hcp elemental silver | MS2 | cell volume V 33.53 Å³ | number of atoms in the cell 2 | volume per atom 16.76 Å³
Ba2AgN (R3m, #160) | SCAN | volume of the unit cell (hexagonal axes) 344.9 Å³ | number of atoms in the cell 12
SbF5 (Cmc21) | r²SCAN+U | unit cell volume (Z = 4) 401.8 Å³
Lu4GdPd2In4 (Pbam, #55) | PBE+U | unit cell volume (22 atoms) 522.7 Å³ | volume per atom 23.76 Å³
B32 LiGa | DFT (PBE) | unit cell volume 248.9 Å³ | number of formula units Z 8 | volume per atom 15.56 Å³
Ta2FeAl3 (Pbcm) | DFT (r2SCAN) | conventional cell volume 356.2 Å³ | number of formula units Z 4 | volume per atom 14.84 Å³
Cd4SnS4Te (R3m, #160) | DFT (PBEsol) | unit-cell volume (hexagonal axes) 651.4 Å³ | number of formula units Z 3
PbSe (lead(II) selenide) (Cmcm, #63) | DFT (LDA) | cell volume V 218.3 Å³ | number of formula units Z 4
Pb2GeSe2Te (P3m1, #156) | DFT (r2SCAN) | unit-cell volume (Z = 1) 176.1 Å³
Sc4Ir2InAl (Pmmm, #47) | PET-OMat-S (machine-learned potential) | volume of the unit cell (8 atoms) 152.1 Å³ | volume per atom 19.02 Å³
perovskite gadolinium scandium oxide | DFT (LDA) | unit cell volume 238.8 Å³ | number of formula units Z 4
cubic Laves phase lanthanum dialuminide (Fd-3m, #227) | DFT (PBEsol) | volume of the unit cell 523.7 Å³ | number of formula units Z 8 | volume per atom 21.82 Å³
A15 Nb3Pb (Pm-3n) | DFT (r2SCAN) | unit cell volume 153.1 Å³ | number of atoms in the cell 8
PtPb2 (Fm-3m, #225) | HSE12s+SOC | volume of the conventional unit cell (12 atoms) 301.4 Å³
AgAl (P6_3/mmc, #194) | DFT (PBEsol) | cell volume V (Z = 2) 64.99 Å³
SnSiC2 (R3m, #160) | DFT (PBEsol) | cell volume (hexagonal axes) 156.6 Å³ | number of atoms in the cell 12
InAl3P3Sb (Pm, #6) | GAM | volume of the conventional unit cell 193.4 Å³ | number of formula units Z 1
Pb2CGe (P63mc) | PET-MAD-S 1.6 (machine-learned potential) | unit-cell volume (8 atoms) 202.2 Å³
CdZn2O3 (P3m1, #156) | MACE-MPA-0 (machine-learned potential) | volume of the conventional unit cell 82.94 Å³ | number of formula units Z 1 | volume per atom 13.82 Å³
TaTiWMo (F-43m, #216) | MS2 | cell volume V 256.4 Å³ | number of atoms in the cell 16
Fe12Ga3Ge (Imm2, #44) | PET-OMat-S (machine-learned potential) | cell volume V 387.8 Å³ | number of atoms in the cell 32
RhGaAs (F-43m) | DFT (r2SCAN) | conventional cell volume 204.2 Å³ | number of atoms in the cell 12
ScPb2TaO6 (P4/mmm) | MACE-MPA-0 (machine-learned potential) | unit-cell volume 138.5 Å³ | number of atoms in the cell 10
CuIn4 (I4/mmm, #139) | PET-OMat-S (machine-learned potential) (remark: doubtful: it relaxed to a cell whose proportions differ from the given one's by over 8%) | unit cell volume (Z = 2) 234.9 Å³